Compound  Symmetry  Functional  Volume of the conventional unit cell (Z = 4) [Å³]  Volume per atom [Å³]
CCl3F3Si  C2/m  DFT-LDA  589.7  18.43